SevenNet-0 (machine-learned potential) predicts that NbRuAl2 (I-4m2) has a volume of the conventional unit cell of 124.2 Å³ and a number of formula units Z of 2.
DFT (PBEsol) gives Ti2Ag2ZnF14 (C2/m) a volume of the conventional unit cell of 499.3 Å³ and a number of formula units Z of 2.
DFT (r2SCAN) predicts that AlInCu$_{2}$O$_{4}$ (P2/m) has a volume of the conventional unit cell of 94.19 Å³, a number of atoms in the cell of 8 and a volume per atom of 11.77 Å³.
DFT (PBEsol) predicts that Al$_{5}$GaSb$_{6}$ (Pmm2) has a volume of the conventional unit cell of 350.6 Å³ and a number of formula units Z of 1.